Computed values

compound	theory	remark	relative volume change upon formation from the pure elements [%]	formation enthalpy ΔH_f [eV/atom]	signed distance to the convex hull of competing phases (negative if stable) [eV/atom]
AuZn3 with Pb on 2 of 24 Zn sites	r2SCAN	it fails the test of stability	0.650	-0.109	0.062